DFT results

r2SCAN predicts that Hf2TaAg intermetallic in P4/mmm, no. 123 has a hyperbolic bandwidth of 0.00 eV and an absorptive part ε2 of the interband dielectric function averaged from 800 to 2500 nm of 44.
r²SCAN+rVV10 predicts that palladium iridium selenide (PdIrSe4) in P2/m, no. 10 has a hyperbolic bandwidth of 0.00 eV and an absorptive part ε2 of the interband dielectric function averaged from 800 to 2500 nm of 32.
r2SCAN gives Sc2Mg2Ru in I4/mmm a hyperbolic bandwidth of 0.00 eV and an absorptive part ε2 of the interband dielectric function averaged from 800 to 2500 nm of 34.
r2SCAN predicts that SrMg2InSn in I4mm has a hyperbolic bandwidth of 0.41 eV and an absorptive part ε2 of the interband dielectric function averaged from 800 to 2500 nm of 12.
r2SCAN gives Mg5AgGa6 intermetallic in Immm, no. 71 a hyperbolic bandwidth of 0.00 eV and an absorptive part ε2 of the interband dielectric function averaged from 800 to 2500 nm of 33.
r2SCAN predicts that LaCu2Zn5 intermetallic in Immm, no. 71 has a hyperbolic bandwidth of 0.00 eV and an absorptive part ε2 of the interband dielectric function averaged from 800 to 2500 nm of 49.
r²SCAN+rVV10 gives La3MgN in Cmmm a hyperbolic bandwidth of 0.00 eV and an absorptive part ε2 of the interband dielectric function averaged from 800 to 2500 nm of 32.
r2SCAN gives YAgGa intermetallic in C2/m, no. 12 a hyperbolic bandwidth of 0.00 eV and an absorptive part ε2 of the interband dielectric function averaged from 800 to 2500 nm of 35.
r2SCAN predicts that Rh2ZnIn2 intermetallic in Immm, no. 71 has a hyperbolic bandwidth of 0.00 eV and an absorptive part ε2 of the interband dielectric function averaged from 800 to 2500 nm of 24.
r2SCAN gives PdGa6 in Cmcm a hyperbolic bandwidth of 0.00 eV and an absorptive part ε2 of the interband dielectric function averaged from 800 to 2500 nm of 78.
r2SCAN predicts that CaPt2Al3 in C2/m has a hyperbolic bandwidth of 0.00 eV and an absorptive part ε2 of the interband dielectric function averaged from 800 to 2500 nm of 51.
r2SCAN gives Cu3Al intermetallic in Pmmm, no. 47 a hyperbolic bandwidth of 0.00 eV and an absorptive part ε2 of the interband dielectric function averaged from 800 to 2500 nm of 19.